Calculated properties

## MgZn2Se2Te in Imm2
SCAN0 results
unit-cell volume: 305.3 Å³
number of atoms in the cell: 12
volume per atom: 25.45 Å³

## Sc2Cr3Co9As7 in P-6
PBE results
unit-cell volume: 283.9 Å³
number of formula units Z: 1
volume per atom: 13.52 Å³

## Nb5ZnB2 in I4/mcm
r²SCAN results
unit-cell volume: 461.4 Å³
number of atoms in the cell: 32
volume per atom: 14.42 Å³

## Au2ZnGeTe4 in I-4
optPBE-vdW results
unit-cell volume (Z = 2): 503.0 Å³
volume per atom: 31.44 Å³

## BaTaO2N in Pmc21
PBEsol results
unit-cell volume: 137.7 Å³
number of atoms in the cell: 10

## SrAl2Si2 in P-3m1
PBE results
unit-cell volume: 114.2 Å³
number of atoms in the cell: 5

## CeMn3B2 in P6/mmm
r²SCAN results
remark: doubtful
unit-cell volume: 74.43 Å³
number of formula units Z: 1
volume per atom: 12.41 Å³

## ZnO in P63mc
HSE06 results
unit-cell volume (8 atoms): 95.49 Å³